DFT results

According to r²SCAN+rVV10, NbSeBr₃ (#13) has a Pugh's ratio B/G of 2.78, a longitudinal sound velocity v_L of 2.30 km/s, a S-wave velocity V_S of 1.13 km/s, a Debye sound velocity v_D of 1.27 km/s, a Debye characteristic temperature of 124 K and a minimum phonon thermal conductivity of 0.27 W/mK.

At the r²SCAN+rVV10 level, La₅Y₃Te₈ (#166) (remark: metallic, and in good metals electrons carry most of the heat) shows a Pugh's ratio B/G of 2.63, a longitudinal sound velocity v_L of 3.84 km/s, a S-wave velocity V_S of 1.93 km/s, a Debye sound velocity v_D of 2.17 km/s, a Debye characteristic temperature of 203 K and a minimum phonon thermal conductivity of 0.43 W/mK.

At the r2SCAN level, LaAgAsF (P4/nmm) shows a Pugh's ratio B/G of 2.00, a longitudinal sound velocity v_L of 4.56 km/s, a S-wave velocity V_S of 2.50 km/s, a Debye sound velocity v_D of 2.79 km/s, a Debye characteristic temperature of 310 K and a minimum phonon thermal conductivity of 0.74 W/mK.

According to r2SCAN, NbNi9As2 (P4/mmm) (remark: metallic, and in good metals electrons carry most of the heat) has a Pugh's ratio B/G of 2.65, a longitudinal sound velocity v_L of 5.74 km/s, a S-wave velocity V_S of 2.88 km/s, a Debye sound velocity v_D of 3.23 km/s, a Debye characteristic temperature of 425 K and a minimum phonon thermal conductivity of 1.3 W/mK.

At the r²SCAN+U level, CaNiF₆ (#148) shows a Pugh's ratio B/G of 1.48, a longitudinal sound velocity v_L of 3.92 km/s, a S-wave velocity V_S of 2.34 km/s, a Debye sound velocity v_D of 2.59 km/s, a Debye characteristic temperature of 330 K and a minimum phonon thermal conductivity of 0.88 W/mK.

At the r²SCAN+rVV10 level, C₈H₂CdCl₂O₄ (#14) shows a Pugh's ratio B/G of 1.95, a longitudinal sound velocity v_L of 3.20 km/s, a S-wave velocity V_S of 1.76 km/s, a Debye sound velocity v_D of 1.97 km/s, a Debye characteristic temperature of 251 K and a minimum phonon thermal conductivity of 0.69 W/mK.

According to r2SCAN, Ni₄Rh₃B₄ (#71) (remark: metallic, and in good metals electrons carry most of the heat) has a Pugh's ratio B/G of 4.16, a longitudinal sound velocity v_L of 6.34 km/s, a S-wave velocity V_S of 2.70 km/s, a Debye sound velocity v_D of 3.05 km/s, a Debye characteristic temperature of 428 K and a minimum phonon thermal conductivity of 1.4 W/mK.

At the r2SCAN level, Sc₃ZrP₃ (#198) (remark: metallic, and in good metals electrons carry most of the heat) shows a Pugh's ratio B/G of 1.90, a longitudinal sound velocity v_L of 6.79 km/s, a S-wave velocity V_S of 3.78 km/s, a Debye sound velocity v_D of 4.21 km/s, a Debye characteristic temperature of 480 K and a minimum phonon thermal conductivity of 1.2 W/mK.

According to r2SCAN, Sr₆Pt₂Au (#162) (remark: metallic, and in good metals electrons carry most of the heat) has a Pugh's ratio B/G of 2.24, a longitudinal sound velocity v_L of 2.90 km/s, a S-wave velocity V_S of 1.53 km/s, a Debye sound velocity v_D of 1.71 km/s, a Debye characteristic temperature of 151 K and a minimum phonon thermal conductivity of 0.29 W/mK.

According to r2SCAN, La3Rh2Si4 (C2/m) (remark: metallic, and in good metals electrons carry most of the heat) has a Pugh's ratio B/G of 2.33, a longitudinal sound velocity v_L of 4.96 km/s, a S-wave velocity V_S of 2.59 km/s, a Debye sound velocity v_D of 2.90 km/s, a Debye characteristic temperature of 309 K and a minimum phonon thermal conductivity of 0.72 W/mK.

At the r2SCAN level, MgRh₂Ga₂ (#127) (remark: metallic, and in good metals electrons carry most of the heat) shows a Pugh's ratio B/G of 2.69, a longitudinal sound velocity v_L of 5.33 km/s, a S-wave velocity V_S of 2.66 km/s, a Debye sound velocity v_D of 2.98 km/s, a Debye characteristic temperature of 360 K and a minimum phonon thermal conductivity of 0.97 W/mK.

According to r2SCAN, Sc₄Ni₂IrCu (#166) (remark: metallic, and in good metals electrons carry most of the heat) has a Pugh's ratio B/G of 2.18, a longitudinal sound velocity v_L of 5.28 km/s, a S-wave velocity V_S of 2.82 km/s, a Debye sound velocity v_D of 3.15 km/s, a Debye characteristic temperature of 370 K and a minimum phonon thermal conductivity of 0.95 W/mK.

According to r2SCAN, Ti2Co3Ir3 (Pmmm) (remark: metallic, and in good metals electrons carry most of the heat) has a Pugh's ratio B/G of 1.73, a longitudinal sound velocity v_L of 5.38 km/s, a S-wave velocity V_S of 3.08 km/s, a Debye sound velocity v_D of 3.42 km/s, a Debye characteristic temperature of 431 K and a minimum phonon thermal conductivity of 1.1 W/mK.

According to r2SCAN, SrLu₂S₄ (#62) has a Pugh's ratio B/G of 1.77, a longitudinal sound velocity v_L of 4.62 km/s, a S-wave velocity V_S of 2.62 km/s, a Debye sound velocity v_D of 2.92 km/s, a Debye characteristic temperature of 303 K and a minimum phonon thermal conductivity of 0.67 W/mK.

At the r2SCAN level, YAuOS (P2221) shows a Pugh's ratio B/G of 3.93, a longitudinal sound velocity v_L of 3.80 km/s, a S-wave velocity V_S of 1.65 km/s, a Debye sound velocity v_D of 1.87 km/s, a Debye characteristic temperature of 201 K and a minimum phonon thermal conductivity of 0.52 W/mK.

According to r2SCAN, NbMoAs4 (Cm) (remark: metallic, and in good metals electrons carry most of the heat) has a Pugh's ratio B/G of 1.61, a longitudinal sound velocity v_L of 5.77 km/s, a S-wave velocity V_S of 3.37 km/s, a Debye sound velocity v_D of 3.73 km/s, a Debye characteristic temperature of 427 K and a minimum phonon thermal conductivity of 1.0 W/mK.